Computed values

crystal & space group & theory & result \\
\hline
Cu9In2Ge & P4/mmm & r2SCAN+SOC & volume of the conventional unit cell 159.8 Å³; number of formula units Z 1 \\
triclinic MnPbCsCl6 & P1 & r2SCAN+U+rVV10 & cell volume V 251.6 Å³; number of formula units Z 1 \\